When barium lanthanum rhenium oxide (Ba₂LaReO₆) (C2/m, no. 12) is calculated with r2SCAN meta-GGA, the bulk modulus is 132 GPa. When cubic ScSe(100) deposited on A-type Nd₂O₃(0001) is calculated with r2SCAN+rVV10 with HSE06 band edges (remark: this method failed a lab check: a barrier's change between two metals on one substrate; 4f levels left out), the electron barrier is 1.14 eV and the hole barrier is 4.13 eV. We ran r2SCAN meta-GGA on BiPb₂SbSe₅ (Cm, no. 8) and found that its mean electron effective mass is 0.19 m_e. We ran r2SCAN+rVV10 on lanthanum tin iodide (La₂SnI₈) (C2/m, no. 12) and found that its volume is 40.8 Å³/atom. We ran r2SCAN+rVV10 on potassium lithium arsenide (K₃Li₃As₂) (R-3m, no. 166) and found that its electrons per atom (filled shells, K 3p) is 6.0, its band centre from the valence band top (filled shells, K 3p) is -14.14 eV, its electrons per atom (filled shells, As 4s) is 1.7, its band centre from the valence band top (filled shells, As 4s) is -8.62 eV, its electrons per atom (filled shells, As 4p) is 4.8 and its band centre from the valence band top (filled shells, As 4p) is -0.44 eV. When a platinum-for-titanium substitution (3-fold site) in titanium carbide (Ti₈C₅) (R-3m, no. 166) (1 out of 16) is calculated with r2SCAN meta-GGA, the lattice constant a is 6.103 Å, the lattice constant c is 14.77 Å, the mean distance from the doped site to its 3 nearest neighbours is 2.215 Å and the change in volume per atom is -1.169 %. We ran r2SCAN meta-GGA on CrOTe₂Y (C2/m, no. 12) and found that its elastic constant (C46) is 5.1 GPa. When the AlN(0001)–YNi₃ interface is calculated with r2SCAN meta-GGA, the interface energy is 1.61 J/m². We ran HSE06 hybrid DFT on the sulfur–silicon complex (S_O–Si_Zn) in wurtzite zinc(II) oxide (P6₃mc, no. 186) and found that its net spin moment (charge +2) is 0 μB. We ran r2SCAN+rVV10 on copper molybdenum selenide (Cu₂MoSe₄) (P-42m, no. 111) (temperature: 300 K) and found that its cubic forces at classical thermal displacements percent of harmonic is 18, its four phonon percent of heat carrying phonons scattering is 11 and its tunnelling percent of conductivity is 2. We ran r2SCAN+D3(BJ) on TiPt2S2Se4 (P3m1) (-1% biaxial strain in the (0001) plane) and found that its lattice constant a is 3.583 Å, its lattice constant c is 16.69 Å, its density is 7.320 g/cm³, its mean distance to the nearest neighbour is 2.465 Å, its shortest distance from Ti to its first shell of neighbours is 2.437 Å and its longest distance from Ti to its first shell of neighbours is 2.582 Å. When Y4S3 (R-3m) is calculated with r2SCAN+rVV10, the unscreened plasma energy of free electrons is 2.56 eV, the least unscreened plasma energy over polarisations is 1.95 eV, the lowest plasmon is 17.15 eV, the plasmonic quality −ε1/ε2 at 633 nm is 1.1, the sunlight absorbed by an opaque piece is 35 % and the daylight through a 10 nm film is 52 %. We ran r2SCAN+rVV10 on francium bismuth oxide (Fr₃BiO₄) (P-1, no. 2) and found that its electrons per atom (filled shells, Bi 6s) is 1.0, its band centre from the valence band top (filled shells, Bi 6s) is -8.17 eV, its electrons per atom (filled shells, Bi 6p) is 1.2, its band centre from the valence band top (filled shells, Bi 6p) is -2.91 eV, its electrons per atom (filled shells, O 2p) is 5.1 and its band centre from the valence band top (filled shells, O 2p) is -1.11 eV. When NiCoSn₄ intermetallic (I422, no. 97) is calculated with PET-OMat-S (machine-learned potential), the lowest optical phonon at the zone centre (negative if imaginary) is 93.25 cm⁻¹. When O₉Si₄Sr (C2, no. 5) is calculated with HSE06 hybrid DFT, the theoretical least direct gap is 6.57 eV, the density is 2.82 g/cm³ and the energy above competing phases is 43 meV/atom. When BaCuSeTe₂Y (Cmcm, no. 63) is calculated with r2SCAN+rVV10 with HSE06 band edges, the p type limit above valence band is -0.30 eV and the n type limit below conduction band is 0.33 eV. We ran r2SCAN meta-GGA on GeLa₂MoO₈ (I-4, no. 82) (remark: signs depend on the cell's orientation) and found that its piezoelectric strain coefficient (d14) is -25.8 pC/N, its piezoelectric strain coefficient (d15) is -6.2 pC/N, its piezoelectric strain coefficient (d31) is -21.2 pC/N and its piezoelectric strain coefficient (d36) is -49.2 pC/N. When cesium uranium tantalum oxide (Cs₂U₃TaO₁₂) (C2/m, no. 12) is calculated with r2SCAN+U, the net magnetic moment is 0.00 μB/atom. We ran HSE06 hybrid DFT on cesium potassium fluoride (CsK₂F₃) (P-3m1, no. 164) and found that its theoretical least direct gap is 7.91 eV and its theoretical band gap with spin-orbit coupling is 7.85 eV. When a ferroelectric orthorhombic ZrO₂(100)/tetragonal Ba₄Sb₂O(001) stack is calculated with r2SCAN+rVV10 with HSE06 band edges, the valence offset (film less substrate) is -3.85 eV and the conduction offset (film less substrate) is 0.70 eV. We ran r2SCAN meta-GGA on TiCoPdAl (F-43m) and found that its interband ε2 (3 eV) is 18 and its interband ε2 (5 eV) is 9.6. When manganese iron silicide (MnFeSi₅) (Amm2, no. 38) is calculated with r2SCAN meta-GGA, the formation energy is -0.16 eV/atom. When hafnium nitride (Hf₃N₂) (P-3m1, no. 164) is calculated with r2SCAN meta-GGA, the unscreened plasma energy of free electrons is 3.58 eV, the least unscreened plasma energy over polarisations is 3.41 eV, the lowest plasmon is 15.89 eV, the sunlight absorbed by an opaque piece is 44 %, the daylight through a 10 nm film is 23 % and the width of hyperbolic range is 0.00 eV. We ran r2SCAN+U on B₆Ba₇CrO₁₈ (P-1, no. 2) (temperature: 300 K) and found that its cubic forces at classical thermal displacements percent of harmonic is 15, its four phonon percent of heat carrying phonons scattering is 10 and its tunnelling percent of conductivity is 28.